DFT results

## W4AlGe (I422)
SCAN+rVV10 results
E_f: 0.22 eV per atom